Computed values

formula; symmetry; functional; result
K3Al2F9; P4/mmm; r²SCAN; unit cell volume (Z = 1) 198.8 Å³
rhombohedral Co2NiAl2; #160; optPBE-vdW; "unit cell volume (hexagonal axes) 177.7 Å³; number of formula units Z 3; volume per atom 11.85 Å³"
Hg3ZnSeS2Te; Cm; GGA-PBEsol; "unit cell volume 426.1 Å³; number of atoms in the cell 16"
trigonal Ge3Si; #156; r²SCAN; "unit cell volume 88.12 Å³; number of formula units Z 1"
orthorhombic Sc5Al2Te2; #64; r²SCAN; unit cell volume (Z = 4) 820.4 Å³
β-Li5AlO4; -; GGA-PBEsol; "unit cell volume 185.2 Å³; number of atoms in the cell 20"
monoclinic Ti2PdCoSi4; #6; GGA-PBEsol; "unit cell volume (Z = 1) 114.3 Å³; volume per atom 14.28 Å³"
trigonal BaCd2P2; #164; DFT-LDA; "unit cell volume 119.9 Å³; number of atoms in the cell 5"